Computed values

## ScZr2Rh9 in P4/mmm
DFT (r2SCAN) results
energy of formation: -0.71 eV/atom

## Pd16SbP5 in P-1, #2
DFT (r2SCAN) results
energy of formation: -0.48 eV/atom